crystal, symmetry, theory, ΘCW [K]
monoclinic Ag2Cl8IrNa, No. 10, r2SCAN, 118
trigonal CsFeO8Se2, No. 164, r2SCAN+U, -51